DFT results

- Rb3Cd2MnF9 in P-3m1, #164: r2SCAN+U magnetic moment 0.00 μB per atom
- CoNi5 in P4/mmm, #123: DFT (r2SCAN) magnetic moment 0.91 μB per atom
- Pt5Ni, film with its surfaces parallel to the (010) planes, ~12 Å thick, outermost Pt replaced by Cu: hybrid DFT (HSE06) magnetic moment 0.33 μB per atom
- NiNb4Se8 in P63/mmc: DFT (r2SCAN) magnetic moment 0.13 μB per atom
- Sr5(AsO4)3(O2) in P63/m, #176: DFT (r2SCAN) magnetic moment 0.05 μB per atom
- BaGd2Se3 in C2/m, #12: hybrid DFT (HSE06) magnetic moment 0.00 μB per atom
- Ru2NiPt8Au in Pmm2, 1 + 1 superlattice: DFT-PBEsol magnetic moment 0.14 μB per atom
- TiMoMnRu3Ga2 in Cmme, #67: DFT (r2SCAN) magnetic moment 0.00 μB per atom
- Ag2ZnF6 in P21/c, #14: DFT (r2SCAN) magnetic moment 0.00 μB per atom
- Mn4CoRu3 in P4/mmm: DFT (r2SCAN) magnetic moment 1.69 μB per atom
- CsAgCeBr5 in C2/c, #15: r2SCAN+U magnetic moment 0.00 μB per atom
- ScCuMnGe2 in I-4m2, #119, cell parameters taken from YCuMnGe2: DFT (r2SCAN) magnetic moment 0.75 μB per atom